Computed values

At the DFT (r2SCAN) level, SnRh₄Zr₃ in Pm, #6 shows a states at the Fermi level of 0.52 per eV per atom.
According to r2SCAN+rVV10, amorphous Ge8In5Se87 (remark: a learned potential made the glass) has a density of 4.346 g/cm³, a Young's modulus of 14.481 GPa, a mean coordination of 2.308, a mean bond length of 2.416 Å and a formation energy of -0.051 eV/atom.
At the r2SCAN+rVV10 level, Nb₂Se₂ICl in Imm2, #44 shows an electrons per atom (filled shells, Cl 3p) of 5.4 and a band centre from the valence band top (filled shells, Cl 3p) of -4.79 eV.
At the MACE-MPA-0 (machine-learned potential) level, InYSSe in R3m, #160 shows a volume of 28.4 Å³/atom.
According to r2SCAN with HSE06 band edges, the sulfur vacancy in ZnCaOS in P6₃mc, #186 (defect formation energy minimized over growth conditions) has a formation energy with Fermi level at valence band top (charge +2) of -1.64 eV, a formation energy with Fermi level at valence band top (charge +1) of 0.29 eV, a formation energy with Fermi level at valence band top (charge 0) of 1.64 eV, a formation energy with Fermi level at valence band top (charge -1) of 5.10 eV and a formation energy with Fermi level at valence band top (charge -2) of 9.01 eV.
According to DFT (r2SCAN), omeiite (OsAs₂) in Pnnm, #58 (T = 600 K) has a lattice thermal conductivity of 14 W/(m K), an isotopically pure lattice thermal conductivity of 14 W/(m K), a lattice thermal conductivity in 100 nm grains of 9.4 W/(m K), a lattice thermal diffusivity of 5.9 mm²/s, an isochoric heat capacity of 2.38 MJ/(m³ K) and a heat capacity weighted anharmonic linewidth percent of frequency of 0.76.
At the DFT (r2SCAN) level, PbRb₂Sb₂ in Ibam, #72 shows a density of 4.550 g/cm³, a mean distance to the nearest neighbour of 3.268 Å, a lattice constant a of 7.852 Å, a lattice constant b of 15.07 Å, a lattice constant c of 7.671 Å and a mean distance from the Rb site to its 8 nearest neighbours of 3.911 Å.
At the SG4 level, NiBa₄P in P2/m, #10 shows a volume of 44.6 Å³/atom.
At the DFT (r2SCAN) level, Ba5Mg4Zn4 in I4/m shows a unscreened plasma energy of free electrons of 2.31 eV, a least unscreened plasma energy over polarisations of 1.83 eV, a lowest plasmon of 9.12 eV, a plasmonic quality −ε1/ε2 at 633 nm of 0.60, a sunlight absorbed by an opaque piece of 36 % and a daylight through a 10 nm film of 35 %.
At the DFT (r2SCAN) level, ZnPt₂W in P4/mmm, #123 shows a field gradient's asymmetry (W) of 0.00, a field gradient Vzz (Zn) of -1.63 ×10²¹ V/m², a field gradient's asymmetry (Zn) of 0.00, a quadrupole coupling size (Zn) of 4.80 MHz and a highest NQR line (Zn) of 1.44 MHz.
At the DFT (r2SCAN) level, MgBaF₄ in Cmcm, #63 (remark: doubtful: two programs disagree under PBEsol) shows a hole mass (harmonic mean over directions) of 2.705 m_e.
According to DFT (r2SCAN), SnThNSeI(118) surface in P4/nmm, #129 has a surface energy of 0.39 J/m2.
According to hybrid DFT (HSE06), palmierite-type Nb₂Ba₃O₈ (under biaxial strain of -3% in the (10-10) plane, other dimensions fixed) has a computed smallest direct gap of 6.452 eV.
According to HSE06 with spin–orbit coupling, the AlGaN (68.75% Al)–AlN heterointerface, (10−10) orientation, at the in-plane lattice constant of AlN has an electron barrier from the first layer into the second of 0.481 eV, a computed first layer's gap of 4.865 eV and a computed second layer's gap of 5.635 eV.
According to hybrid DFT (HSE06), Ga 2p3/2 core electrons in ordered Ga₀.₁₂₅Al₀.₈₇₅N in Cm, #8 has a binding energy from the valence band top of 1111.97 eV.
At the r2SCAN+rVV10 level, AlInBa₂Te₅ in Cmc2₁, #36 shows a quadrupole coupling size (Al) of 2.54 MHz and a highest NQR line (Al) of 0.674 MHz.
At the DFT (r2SCAN) level, Pt₄PdY in F-43m, #216 shows a permittivity at 633 nm (ε1) of 0.13 and a permittivity at 633 nm (ε2) of 29.
At the r2SCAN+rVV10 with HSE06 band edges level, substitutional carbon on the antimony site in hexagonal antiperovskite Ba₃SbN (defect formation energy minimized over growth conditions) shows a formation energy with Fermi level at valence band top (charge +2) of 2.94 eV, a formation energy with Fermi level at valence band top (charge +1) of 3.05 eV, a formation energy with Fermi level at valence band top (charge 0) of 3.53 eV and a formation energy with Fermi level at valence band top (charge -1) of 4.41 eV.
According to DFT (r2SCAN), Be₂Ta₃(100) surface in P4/mbm, #127 has a work function of 3.93 eV.
At the DFT (r2SCAN) level, Zn₃CoHf in P2₁/m, #11 shows a reflectance (450 nm) of 57 %, a reflectance (550 nm) of 57 %, a reflectance (633 nm) of 58 % and a reflectance (650 nm) of 59 %.
At the DFT (r2SCAN) level, a dilute F solute on C's site in Mo2C in P-31m shows a heat of solution at saturation of 4.06 eV and a change of volume of 5.2 Å³ per solute atom.
According to GW (G0W0@r2SCAN), Mg4CdHgS6 in P1 (on the lattice of Mg4CdHgSe6) has a computed smallest direct gap of 3.045 eV.
At the DFT (r2SCAN) level, Ca2Ag3InAl4 in P-4m2 shows a unscreened plasma energy of free electrons of 5.75 eV, a least unscreened plasma energy over polarisations of 5.15 eV, a lowest plasmon of 11.83 eV, a plasmonic quality −ε1/ε2 at 633 nm of 0.28, a sunlight absorbed by an opaque piece of 33 % and a daylight through a 10 nm film of 31 %.
At the DFT (r2SCAN) level, a self-trapped electron in Ca2GeO4 in Pnma shows a trapping energy of 0.07 eV, a level below conduction band of 2.09 eV and a distortion energy of 2.02 eV.
At the r2SCAN with HSE06 band edges level, the lanthanum vacancy in La₅O₂NS₄ in C2/m, #12 (lattice site 4i, frac. coords [0.27, 0, 0.21]) (remark: further charges may be stable) shows a transition level above valence band (+1/-1) of 0.42 eV, a transition level below conduction band (+1/-1) of 1.85 eV, a transition level above valence band (-1/-3) of 0.50 eV and a transition level below conduction band (-1/-3) of 1.78 eV.
According to r2SCAN+rVV10, CoAl(110) on N-ended TaN(10−12) (tungsten carbide structure) has a work of separation of 2.46 J/m², a work of adhesion (at most twice the metal's surface energy) of 2.46 J/m², a contact angle of 95 degrees and a spacing of 1.45 Å.
According to r2SCAN+D3(BJ)-ATM, an isolated sheet of InSbS₃ in C2/m, #12 (2-layer slab) has a hole mass (harmonic mean over directions) of 0.764 m_e.
At the r2SCAN+rVV10 level, W₅HfTa₄ in P4/mmm, #123 shows a volume of 16.9 Å³/atom.
At the hybrid DFT (HSE06) level, ZrCuLiS₃ in P2₁/m, #11 shows a computed band gap of 1.13 eV.
At the hybrid DFT (HSE06) level, the (001) surface of MnAl2Se3S in P1 (ending in half a plane of Al over SeS, from the bulk band edges) shows a surface electron affinity of 4.34 eV.
According to DD-RSH-CAM, interstitial H in ScVO2(SeO3)2 in P21/c has a transition level above valence band (+1/0) of 1.39 eV and a transition level below conduction band (+1/0) of 4.36 eV.
At the DFT (r2SCAN) level, the neutral cadmium vacancy in wurtz-stannite CdCu₂SiS₄ (Cd-rich) shows a unrelaxed formation energy of 2.32 eV and a change of net moment of 0.0 μB.